First-principles data

| crystal | symmetry | system | functional | adsorption energy of whole CH4 in r2SCAN [eV] |
|---|---|---|---|---|
| Zr2(CN2)N2 | P-3m1 | (10-11) surface | r²SCAN | -0.14 |